At the GGA-PBEsol level, Sc3C (R-3c, no. 167) shows a volume of 19 Å³/atom. At the r²SCAN level, LaN (F-43m) shows a mean Bader basin volume (La) of 23.8 Å³ and a mean Bader basin volume (N) of 20.2 Å³.